- tetragonal LaPdAsO (No. 129): r2SCAN zz component of the La electric-field-gradient tensor in its principal axis system 10.2 ×10²¹ V/m², EFG asymmetry parameter η at the La site 0.00, La quadrupolar coupling magnitude 50.8 MHz, max. NQR freq. (La) 10.9 MHz, zz component of the As electric-field-gradient tensor in its principal axis system 2.72 ×10²¹ V/m², EFG asymmetry parameter η at the As site 0.00
- monoclinic LiFe(SeO4)Cl (No. 11): r2SCAN+U zz component of the Se electric-field-gradient tensor in its principal axis system 2.16 ×10²¹ V/m², EFG asymmetry parameter η at the Se site 0.57, zz component of the Cl electric-field-gradient tensor in its principal axis system 9.67 ×10²¹ V/m², EFG asymmetry parameter η at the Cl site 0.08, Cl quadrupolar coupling magnitude 19.1 MHz, max. NQR freq. (Cl) 9.56 MHz
- hexagonal Zr4ZnSnC2 (No. 187): r2SCAN zz component of the C electric-field-gradient tensor in its principal axis system 0.13 ×10²¹ V/m², EFG asymmetry parameter η at the C site 0.00
- rhombohedral Mg3Ni3PtO8 (No. 166): r2SCAN+U zz component of the Mg electric-field-gradient tensor in its principal axis system -0.34 ×10²¹ V/m², EFG asymmetry parameter η at the Mg site 0.35, Mg quadrupolar coupling magnitude 1.64 MHz, max. NQR freq. (Mg) 0.481 MHz, zz component of the Ni electric-field-gradient tensor in its principal axis system 0.64 ×10²¹ V/m², EFG asymmetry parameter η at the Ni site 0.29